Calculated properties

* HfOs intermetallic (Pm-3m): PET-OMat-S (machine-learned potential) cell volume V (Z = 1) 34.57 Å³
* ZrTiIn2Si3Te (Cmcm): r²SCAN+rVV10 cell volume V 634.9 Å³, number of atoms in the cell 32
* Al2Ga2P3As (Pm): DFT (PBE) cell volume V 172.2 Å³, number of formula units Z 1
* tantalum manganese boride TaMn2B4 (Immm): r2SCAN meta-GGA cell volume V 123.6 Å³, number of atoms in the cell 14
* AuAlSiSe4 (I-4): r2SCAN meta-GGA cell volume V (14 atoms) 349.2 Å³
* CaPb4Te2Se3 (Cm): PET-OMat-S (machine-learned potential) cell volume V 632.6 Å³, number of atoms in the cell 20
* sodium bismuth lead oxide NaBiPb2O6 (P4mm): SevenNet-0 (machine-learned potential) cell volume V 166.1 Å³, number of formula units Z 1
* NASICON-type PbTi4(PO4)6: r2SCAN meta-GGA cell volume V (hexagonal axes, 105 atoms) 1370 Å³